r2SCAN+rVV10 predicts that HfTeS (C2/m) has a DOS at E_F of 0.093 per eV per atom.